Calculated properties

Nb3AlC (space group Pm-3m) by LDA => cell volume per atom 15 Å³/atom
Hf2FePtSb2 (space group I-42d) by r2SCAN => modulus of elasticity in shear 75.8 GPa, Young's modulus E 195 GPa, lateral contraction ratio ν 0.29, density ρ 11.9 g cm⁻³, bulk modulus (K) 153 GPa, universal anisotropy index A^U 0.01
MgAl2Si6O16 (space group P1) by r2SCAN => frequency ω of the strongest infrared-active mode 1133 cm-1, IIR of the strongest band 2478 km/mol, sum of IR intensities 18606 km/mol, highest infrared-active longitudinal optical mode frequency 1252 cm-1
NaDySeS (space group R3m) by r2SCAN (remark: 4f levels left out) => convex hull distance ΔE_hull 5 meV/atom, density ρ 5.13 g cm⁻³
C12H12AlCl2N (space group P21) by r²SCAN+rVV10 => electron mass parallel to the b-axis 2.1 m_0, CB effective mass me* at 7° from the a* direction 11 m_0, me* (7° from [001]) 36 m_0
Al2In2NPAs2 (space group Amm2) by r2SCAN => cell volume per atom 21 Å³/atom
Hf2N2S (space group P-3m1) by HSE06 with spin–orbit coupling => undoped Seebeck coefficient α at 900 K (scattering rate ∝ DOS) 168 μV/K
Rb3PrPm2Te6 (space group C2/m) by r²SCAN+rVV10 shifted to the HSE06 gap (remark: 4f levels left out) => calculated absorption threshold measured from the band-gap energy 0.74 eV, direct optical absorption onset E_onset at 10 μm⁻¹ 2.78 eV, direct absorption coefficient at 589 nm 0.00 per μm, maximum theoretical PV efficiency for a 0.5-micrometer-thick absorber (direct absorption only) 6.6 %